Crystal, Space group, Method, Specific heat capacity at 300 K [J/(g K)], Electronic heat capacity [J/(mol K)]
Ta7Fe6, R-3m, r2SCAN, 0.195, 6
CsCl-type RuSi, Pm-3m, r2SCAN, 0.348, 0.2